Calculated properties

Q: What does r2SCAN+rVV10 give for orthorhombic Ba₂MgP₂ (Ibam, No. 72) (T = 600 K)?
A: The lattice thermal conductivity κL of an individual 100 nm crystallite along the a axis is 0.78 W m-1 K-1, the phonon thermal conductivity in the b direction inside one 100 nm grain is 0.70 W m-1 K-1 and the lattice thermal conductivity κL of an individual 100 nm crystallite along the c axis is 1.3 W m-1 K-1.

Task: estimate the r2SCAN result for monoclinic Ca₂PtAlO₆ (P2₁/c, No. 14) (T = 600 K) (remark: metallic, and in good metals electrons carry most of the heat; the lattice part leaves out scattering by electrons, so may be too high).
Answer: lattice thermal conductivity κL of an individual 100 nm crystallite along the a axis 3.0 W m-1 K-1, phonon thermal conductivity in the b direction inside one 100 nm grain 3.1 W m-1 K-1 and lattice thermal conductivity κL of an individual 100 nm crystallite along the c axis 3.3 W m-1 K-1

Q: What does r2SCAN give for rhombohedral Cu₃VTe₃S (R3m, No. 160) (T = 600 K)?
A: The lattice thermal conductivity κL of an individual 100 nm crystallite along the a axis is 1.9 W m-1 K-1, the phonon thermal conductivity in the b direction inside one 100 nm grain is 1.9 W m-1 K-1 and the lattice thermal conductivity κL of an individual 100 nm crystallite along the c axis is 1.9 W m-1 K-1.

Q: What does r2SCAN give for Ca6SeS5 (C2/m) (at 600 K)?
A: The lattice thermal conductivity κL of an individual 100 nm crystallite along the a axis is 3.5 W m-1 K-1, the phonon thermal conductivity in the b direction inside one 100 nm grain is 3.3 W m-1 K-1 and the lattice thermal conductivity κL of an individual 100 nm crystallite along the c axis is 3.6 W m-1 K-1.

Q: What does r2SCAN give for HoAsO4 (I41/amd) (at 600 K)?
A: The lattice thermal conductivity κL of an individual 100 nm crystallite along the a axis is 3.8 W m-1 K-1, the phonon thermal conductivity in the b direction inside one 100 nm grain is 3.8 W m-1 K-1 and the lattice thermal conductivity κL of an individual 100 nm crystallite along the c axis is 4.6 W m-1 K-1.

Q: What does r2SCAN give for rhombohedral Na₄TlIn₃O₈ (R-3m, No. 166) (T = 300 K)?
A: The lattice thermal conductivity κL of an individual 100 nm crystallite along the a axis is 4.9 W m-1 K-1, the phonon thermal conductivity in the b direction inside one 100 nm grain is 4.9 W m-1 K-1 and the lattice thermal conductivity κL of an individual 100 nm crystallite along the c axis is 2.2 W m-1 K-1.

Task: estimate the r2SCAN+U result for La2CoFeO6 (R-3) (at 300 K).
Answer: lattice thermal conductivity κL of an individual 100 nm crystallite along the a axis 2.7 W m-1 K-1, phonon thermal conductivity in the b direction inside one 100 nm grain 2.7 W m-1 K-1 and lattice thermal conductivity κL of an individual 100 nm crystallite along the c axis 3.1 W m-1 K-1

Task: estimate the r2SCAN result for La2O2(SO4) (C2/c) (at 300 K).
Answer: lattice thermal conductivity κL of an individual 100 nm crystallite along the a axis 1.8 W m-1 K-1, phonon thermal conductivity in the b direction inside one 100 nm grain 3.2 W m-1 K-1 and lattice thermal conductivity κL of an individual 100 nm crystallite along the c axis 3.3 W m-1 K-1